We ran r2SCAN meta-GGA on Ga₄Pd₂RuY (No. 166) and found that its convex hull distance ΔE_hull is 82 meV per atom, its cohesion energy is 4.36 eV atom⁻¹, its electronic density of states at the Fermi level N(E_F) is 0.43 per eV per atom, its γ_bare is 8.08 mJ/(mol K²) and its mass per unit volume is 8.45 g/cm³.